DFT results

La₆AsP₂Se₃ (C2/m) by r²SCAN+rVV10 => bulk modulus 76 GPa
Rb₂Sr₂(CO₃)₃ (I2₁3) by DFT-r2SCAN => bulk modulus 46 GPa
ZnAgCu (P3m1) by SevenNet-l3i5 (machine-learned potential) => bulk modulus 113 GPa
Ba₄SrIn₅Sn (P6̄m2) by DFT-r2SCAN => bulk modulus 31 GPa